Computed values

- Al3GaIrSr [#51]: r²SCAN interband ε2 (0.5 eV) 14, interband ε2 (0.75 eV) 11, interband ε2 (1 eV) 10, interband ε2 (1.25 eV) 10, interband ε2 (1.5 eV) 12, interband ε2 (2 eV) 24
- In3Mg5Ba2 [#115]: r²SCAN interband ε2 (0.5 eV) 44, interband ε2 (0.75 eV) 28, interband ε2 (1 eV) 14, interband ε2 (1.25 eV) 17, interband ε2 (1.5 eV) 21, interband ε2 (2 eV) 19
- SnTi3N2 [#194]: r²SCAN interband ε2 (3 eV) 10, interband ε2 (5 eV) 9.5
- Ag17Sr2 [#166]: r²SCAN interband ε2 (3 eV) 1.3, interband ε2 (5 eV) 4.4